Calculated properties

Compound  Symmetry  Functional  Remark  E_form [eV/atom]  measured
Mo2Cr5  I4/mmm, #139  DFT-PBEsol  -  0.09  -
VRb2F4  I4/mmm, #139  DFT (LDA)  doubtful: it includes the strain energy of another functional's geometry  -2.79  -
Al4NiMn3  C2/m, #12  PET-OMat-S (machine-learned potential)  doubtful: it relaxed to a cell whose proportions differ from the given one's by over 8%  -0.36  -
rhombohedral SbI3  R-3, #148  PBE0  -  -0.39  formation enthalpy -23 kcal/mol (BiI3 type, 298 K)